Simulation summary

CaGa2Te4 (space group I422, tetragonal) was studied in r2SCAN+rVV10, where its density equals 5.30 g/cm³, its energy relative to the most stable decomposition products equals 40 meV atom⁻¹ and its energy of cohesion equals 3.40 eV atom⁻¹.